First-principles data

Q: What does r2SCAN+rVV10 give for UCl₃F [C2/m]?
A: The hole mass (at 11° from the normal to the ab plane) is 13 m_e, the hole mass (along b) is 17 m_e and the hole mass (at 11° from a) is 33 m_e.

Q: What does DFT (PBEsol) give for a neutral Cu vacancy in K4AuCuAs2 [C2/m] (32-atom cell, from the pure elements)?
A: The formation energy is 0.9 eV.

Task: estimate the r2SCAN+U result for Sr₃CeFe₂O₉ [P3̄m1].
Answer: formation energy -2.6 eV per atom

Q: What does r2SCAN+U give for CeLuO₃ [Pnma]?
A: The distance to the next valence band of its spin is 0.00 eV and the distance to the valence top of the other spin is 2.28 eV.